Calculated properties

| Compound | Symmetry | Theory | Result |
|---|---|---|---|
| yttrium scandium indium nitride (YScInN3) | I4mm | PET-OMat-S+D3(BJ) (machine-learned potential) | unit cell volume (Z = 2) 154.3 Å³ |
| tantalum niobium tungsten sulfide (TaNb2WS8) | P-6m2 | r2SCAN+rVV10 | unit cell volume (Z = 1) 231.6 Å³; volume per atom 19.30 Å³ |
| cerium platinum rhodium boride (CePt2RhB) | P4/mmm | SevenNet-0 (machine-learned potential) | unit cell volume 81.50 Å³; number of formula units Z 1; volume per atom 16.30 Å³ |
| beryllium cadmium sulfide (Be3CdS4) | P-43m | MS-PBEl | unit cell volume (8 atoms) 137.3 Å³ |
| vanadium platinum nitride (V2PtN) | R-3m | DFT-r2SCAN | unit cell volume (hexagonal axes, Z = 3) 139.8 Å³ |
| cadmium(II) selenide (CdSe) | Cmc21 | HISS | unit cell volume 228.0 Å³; number of formula units Z 4 |
| TiTa2 intermetallic | P-3m1 | r2SCAN+D4 | unit cell volume 53.04 Å³; number of formula units Z 1; volume per atom 17.68 Å³ |
| Ge1 Si1 | P63/mmc | rSCAN | unit cell volume 71.49 Å³; number of formula units Z 2 |
| C4H12F4O2Se2Sn2 | P-1 | rVV10 | unit cell volume (Z = 1) 309.8 Å³; volume per atom 11.92 Å³ |
| silver tin arsenide (AgSnAs) | C2 | OFR2 | unit cell volume 291.1 Å³; number of atoms in the cell 12 |
| pyrite-type TiO2 | Pa-3 | DFT-HSE06 | unit cell volume (12 atoms) 113.3 Å³; volume per atom 9.438 Å³ |
| AlAu | Cm | r2SCAN+SOC | unit cell volume 197.4 Å³; number of atoms in the cell 12 |
| lead thorium fluoride (PbThF6) | P-6 | DFT-HSE06 | unit cell volume 138.0 Å³; number of formula units Z 1; volume per atom 17.25 Å³ |
| HfZrMo4 intermetallic | F-43m | DFT-r2SCAN | unit cell volume 434.4 Å³; number of formula units Z 4 |
| cesium palladium magnesium bromide (Cs2PdMgBr6) | I4/mmm | DFT-PBEsol | unit cell volume 628.7 Å³; number of atoms in the cell 20 |
| YCdTlPb intermetallic | Pmmm | DFT-r2SCAN | unit cell volume (Z = 1) 103.8 Å³ |
| Ag1 Cu1 In1 Ni2 Sn1 | Amm2 | DFT-PBEsol | unit cell volume 203.7 Å³; number of formula units Z 2; volume per atom 16.98 Å³ |
| ordered GaTe0.5S0.5 | R-3m | DFT-PBEsol | unit cell volume (hexagonal axes, 12 atoms) 250.2 Å³; volume per atom 20.85 Å³ |
| As1 H1 Sr1 | R3m | DFT-r2SCAN | unit cell volume (hexagonal axes, Z = 3) 201.2 Å³ |
| strontium gallium sulfide (Sr8Ga16S31) | P1 | DFT-r2SCAN | unit cell volume 1316 Å³; number of formula units Z 1 |
| HfMoNbN3 | Imm2 | PET-OMat-S (machine-learned potential) | unit cell volume 133.4 Å³; number of formula units Z 2; volume per atom 11.11 Å³ |
| Cs1 In1 Po2 | I4/mcm | r2SCAN+rVV10 | unit cell volume (Z = 4) 657.3 Å³ |
| iridarsenite (iridium diarsenide) | - | r2SCAN+rVV10 | unit cell volume (12 atoms) 209.8 Å³ |
| disodium tetratellurite (Na2Te4O9) | P-1 | DFT-r2SCAN | unit cell volume (Z = 2) 469.2 Å³ |